Calculated properties

Compound & Symmetry & Functional & Result \\
\hline
La(CO3)(OH) & P212121 & r²SCAN + spin-orbit coupling & valence spin splitting 10 meV; conduction spin splitting 0.00 meV \\
Np2O5Cl4 & P-1 & r²SCAN + spin-orbit coupling & valence spin splitting 0.00 meV; valence spin splitting coefficient α 0.00 eV Å; conduction spin splitting 0.00 meV; conduction spin splitting coefficient α 0.00 eV Å \\
Na4CuAgP2 & C2/m & r²SCAN + spin-orbit coupling & valence spin splitting 0.00 meV; valence spin splitting coefficient α 0.00 eV Å; conduction spin splitting 0.00 meV; conduction spin splitting coefficient α 0.00 eV Å \\
K2MgHfS4 & P2/m & r²SCAN + spin-orbit coupling & valence spin splitting 0.00 meV; valence spin splitting coefficient α 0.00 eV Å; conduction spin splitting 0.00 meV; conduction spin splitting coefficient α 0.00 eV Å \\
Na3TlO2 & Pnma & r²SCAN + spin-orbit coupling & valence spin splitting 0.00 meV; valence spin splitting coefficient α 0.00 eV Å; conduction spin splitting 0.00 meV; conduction spin splitting coefficient α 0.00 eV Å \\
In3Ta3O6(BO3)2 & P-62m & r²SCAN + spin-orbit coupling & valence spin splitting 0.00 meV; conduction spin splitting 0.00 meV \\
Cs4CaHg3F12 & Im-3m & r²SCAN + spin-orbit coupling & valence spin splitting 0.00 meV; valence spin splitting coefficient α 0.00 eV Å; conduction spin splitting 0.00 meV; conduction spin splitting coefficient α 0.00 eV Å \\
C13H18N2O4 & Cc & r²SCAN + spin-orbit coupling & valence spin splitting 0.00 meV; conduction spin splitting 0.00 meV \\